Bi3ScS6 in P21/m, electrons | HSE06 + spin-orbit coupling | peak thermoelectric power factor per relaxation time at room temperature: 4.3 ×10¹⁰ W/(m K² s) | peak thermoelectric power factor per relaxation time at 600 K: 9.3 ×10¹⁰ W/(m K² s) | peak thermoelectric power factor per relaxation time at 900 K: 12 ×10¹⁰ W/(m K² s)
CaPdP2O7 in Imma, no. 74, n-type conduction | HSE06 + spin-orbit coupling | peak thermoelectric power factor per relaxation time at room temperature: 6.8 ×10¹⁰ W/(m K² s) | peak thermoelectric power factor per relaxation time at 600 K: 8.1 ×10¹⁰ W/(m K² s) | peak thermoelectric power factor per relaxation time at 900 K: 7.4 ×10¹⁰ W/(m K² s)
LaAs2P in Pm, no. 6, valence-band holes | HSE06 + spin-orbit coupling | peak thermoelectric power factor per relaxation time at room temperature: 18 ×10¹⁰ W/(m K² s) | peak thermoelectric power factor per relaxation time at 600 K: 51 ×10¹⁰ W/(m K² s) | peak thermoelectric power factor per relaxation time at 900 K: 79 ×10¹⁰ W/(m K² s)
SnO (tin oxide) in Pca21, no. 29, n-type conduction | r²SCAN + spin-orbit coupling | highest power factor normalised by the relaxation time at room temperature with a Seebeck coefficient of magnitude no less than 100 microvolts per K: 12 ×10¹⁰ W/(m K² s)